Computed values

DFT-r2SCAN gives AlTiMn2 (space group No. 123) an absorption cross section per unit volume of a small sphere in water from 400 to 700 nm of 12 μm²/μm³ and an absorption cross section per unit volume of a small sphere in water from 700 to 1350 nm of 4.2 μm²/μm³.
DFT-r2SCAN predicts that ZnTi2N MAX phase has an absorption cross section per unit volume of a small sphere in water from 400 to 700 nm of 15 μm²/μm³ and an absorption cross section per unit volume of a small sphere in water from 700 to 1350 nm of 5.0 μm²/μm³.
DFT-r2SCAN predicts that AlGa4Ag3La2 (space group No. 115) has an absorption cross section per unit volume of a small sphere in water from 400 to 700 nm of 18 μm²/μm³ and an absorption cross section per unit volume of a small sphere in water from 700 to 1350 nm of 6.2 μm²/μm³.
r2SCAN+rVV10 gives La2SbTe (space group No. 166) an absorption cross section per unit volume of a small sphere in water from 400 to 700 nm of 10 μm²/μm³ and an absorption cross section per unit volume of a small sphere in water from 700 to 1350 nm of 15 μm²/μm³.
DFT-r2SCAN predicts that Au2CoLa5 (space group No. 55) has an absorption cross section per unit volume of a small sphere in water from 400 to 700 nm of 20 μm²/μm³ and an absorption cross section per unit volume of a small sphere in water from 700 to 1350 nm of 5.0 μm²/μm³.
DFT-r2SCAN predicts that Sr4Cu2Al3 (space group C2/m) has an absorption cross section per unit volume of a small sphere in water from 400 to 700 nm of 31 μm²/μm³ and an absorption cross section per unit volume of a small sphere in water from 700 to 1350 nm of 6.2 μm²/μm³.
DFT-r2SCAN predicts that In2Y6C (space group No. 225) has an absorption cross section per unit volume of a small sphere in water from 400 to 700 nm of 19 μm²/μm³ and an absorption cross section per unit volume of a small sphere in water from 700 to 1350 nm of 5.6 μm²/μm³.
DFT-r2SCAN gives BiGaAu6 (space group No. 123) an absorption cross section per unit volume of a small sphere in water from 400 to 700 nm of 16 μm²/μm³ and an absorption cross section per unit volume of a small sphere in water from 700 to 1350 nm of 3.1 μm²/μm³.
DFT-r2SCAN gives Ga2Pd3Hf (space group No. 164) an absorption cross section per unit volume of a small sphere in water from 400 to 700 nm of 18 μm²/μm³ and an absorption cross section per unit volume of a small sphere in water from 700 to 1350 nm of 6.7 μm²/μm³.
r2SCAN+rVV10 gives AlMgCu2Te4 (space group No. 121) an absorption cross section per unit volume of a small sphere in water from 400 to 700 nm of 1.9 μm²/μm³ and an absorption cross section per unit volume of a small sphere in water from 700 to 1350 nm of 15 μm²/μm³.
DFT-r2SCAN predicts that AlAu4Ti (space group No. 12) has an absorption cross section per unit volume of a small sphere in water from 400 to 700 nm of 10 μm²/μm³ and an absorption cross section per unit volume of a small sphere in water from 700 to 1350 nm of 3.4 μm²/μm³.
r2SCAN+rVV10 gives Pt2RhS6 (space group C2/m) an absorption cross section per unit volume of a small sphere in water from 400 to 700 nm of 9.4 μm²/μm³ and an absorption cross section per unit volume of a small sphere in water from 700 to 1350 nm of 4.9 μm²/μm³.